DFT results

wurtzite zinc selenide, bands: hse06, direction: fastest, kelvin: 300, field: 100, length: 50, alpha: 0.77 by ensemble Monte Carlo (on r²SCAN's valleys corrected by HSE06, with an input set by hand) (remark: with an input chosen by hand) => maximum electron drift velocity 1.80 10⁷ cm/s, E-field to attain 90% of max. electron velocity 22 kV/cm, field E_p at the maximum of the electron velocity-field characteristic 29 kV/cm, drop in electron drift velocity from its peak to its value at twice the peak field 33 %, v_drift (electrons, F = 100 kV/cm) 0.87 10⁷ cm/s, average energy per electron in an electric field of 100 kV/cm 1.091 eV
Bi3InSe6 (R3m) by ensemble Monte Carlo (on r²SCAN's valleys corrected by HSE06) (remark: still rising where the simulation ends) => maximum electron drift velocity 0.80 10⁷ cm/s